Computed values

With r2SCAN, we obtain for 193Ir Mössbauer spectroscopy of Sc$_{5}$CoIr$_{4}$ [P4/mmm] a mean IS (vs. metallic Ir) of 1.21 mm/s.